PET-MAD-S 1.6 (machine-learned potential) gives Mg2AsBr (space group R3m, #160) a cell volume (hexagonal axes) of 344.6 Å³, a number of atoms in the cell of 12 and a volume per atom of 28.72 Å³.
r2SCAN+D4 predicts that BiO2 (space group C2/c) has a conventional cell volume (24 atoms) of 337.9 Å³.
r2SCAN+rVV10 gives TaS2Br2 (space group C2/m, #12) a volume of the unit cell (Z = 4) of 483.2 Å³.
MACE-MPA-0 (machine-learned potential) gives MgSn2O3 (space group P21/m) (remark: doubtful: it relaxed to a cell whose proportions differ from the given one's by over 8%) a volume of the conventional unit cell of 225.4 Å³ and a number of formula units Z of 2.
PBEsol0 gives InKH2 (space group Cmcm, #63) a unit cell volume (16 atoms) of 336.1 Å³ and a volume per atom of 21.01 Å³.
HSE06 hybrid DFT gives Tl2K2CsH5 (space group C2/m, #12) a volume of the conventional unit cell (Z = 2) of 479.4 Å³ and a volume per atom of 23.97 Å³.
SevenNet-0 (machine-learned potential) gives Mg4IrMn (space group I422) a conventional cell volume (12 atoms) of 227.9 Å³.
r2SCAN meta-GGA gives V2Zn2O7 (space group P-1, #2) a cell volume (Z = 2) of 271.5 Å³ and a volume per atom of 12.34 Å³.
r2SCAN meta-GGA gives SnMgCu2S2Se2 (space group C2, #5) a unit cell volume of 355.5 Å³ and a number of atoms in the cell of 16.
r2SCAN meta-GGA gives Au2La (space group P-62m, #189) a conventional cell volume of 214.4 Å³, a number of atoms in the cell of 9 and a volume per atom of 23.82 Å³.
r2SCAN meta-GGA gives KBa2As (space group P-3m1) a unit cell volume of 236.4 Å³, a number of atoms in the cell of 4 and a volume per atom of 59.10 Å³.
r2SCAN meta-GGA gives Cu (space group Fm-3m) a unit cell volume of 45.89 Å³ and a number of atoms in the cell of 4.
N12 predicts that AlN (space group R3m, #160) has a cell volume V (hexagonal axes) of 303.0 Å³ and a number of atoms in the cell of 30.
BEEF-vdW gives Ir2NiSi2 (space group C2/m, #12) a cell volume of 138.3 Å³ and a number of atoms in the cell of 10.
r2SCAN meta-GGA predicts that ZnHgMg2Se4 (space group R3m, #160) has a unit cell volume (hexagonal axes) of 627.0 Å³ and a number of atoms in the cell of 24.
r2SCAN+D3(BJ) predicts that Au5HBr4 (space group I4/mmm, #139) has a volume of the conventional unit cell of 536.4 Å³, a number of atoms in the cell of 20 and a volume per atom of 26.82 Å³.
r2SCAN+D3(BJ) predicts that V3WS4Te4 (space group P-6m2, #187) has a unit cell volume (12 atoms) of 254.3 Å³ and a volume per atom of 21.19 Å³.
AM05 gives AgRbSe (space group P4/nmm, #129) a volume of the unit cell of 167.8 Å³ and a number of atoms in the cell of 6.
DFT-LDA gives Mg3ZnO4 (space group P4mm, #99) a unit-cell volume of 116.1 Å³ and a number of atoms in the cell of 8.
PET-OMAD-S+D3(BJ) (machine-learned potential) gives Lu2Na2S3O (space group C2, #5) (remark: doubtful: the cell's symmetry or starting geometry may have kept it from a lower structure) a cell volume V of 290.4 Å³ and a number of atoms in the cell of 16.
HSE06 hybrid DFT gives MgLa2GeO6 (space group P2_1/c, #14) a unit cell volume (Z = 2) of 234.4 Å³.
MS1 gives InAgZnCa (space group F-43m, #216) a unit cell volume (16 atoms) of 337.4 Å³.
r2SCAN+rVV10 predicts that LaCsTe2 (space group Cmcm, #63) has a unit-cell volume (Z = 4) of 669.6 Å³.
r2SCAN+rVV10 gives Er2DyLi3Te6 (space group C2/m, #12) a volume of the unit cell (Z = 2) of 670.8 Å³.
revTPSS gives PtIr (space group P4/nmm, #129) a cell volume V of 58.08 Å³, a number of atoms in the cell of 4 and a volume per atom of 14.52 Å³.
r2SCAN+rVV10 gives PdCs2Br3Cl (space group Amm2, #38) a unit-cell volume of 550.8 Å³, a number of formula units Z of 2 and a volume per atom of 39.34 Å³.
r2SCAN meta-GGA predicts that Bi2Sc3Se (space group Immm, #71) has a unit cell volume (12 atoms) of 298.4 Å³ and a volume per atom of 24.87 Å³.
DFT (PBE) gives Li4BrCl3 (space group Pm-3m, #221) a unit cell volume of 144.3 Å³ and a number of atoms in the cell of 8.
r2SCAN meta-GGA gives MoAl (space group P63/mmc) a unit cell volume of 61.63 Å³ and a number of formula units Z of 2.
PET-MAD-S 1.6 (machine-learned potential) gives MoW3C4 (space group Amm2, #38) a cell volume V of 168.0 Å³ and a number of atoms in the cell of 16.
r2SCAN meta-GGA predicts that Au5Pd2Ca (space group Pbam, #55) has a volume of the conventional unit cell (16 atoms) of 282.7 Å³ and a volume per atom of 17.67 Å³.
r2SCAN meta-GGA gives NaPSe3 (space group C2/m) a volume of the unit cell (20 atoms) of 538.2 Å³ and a volume per atom of 26.91 Å³.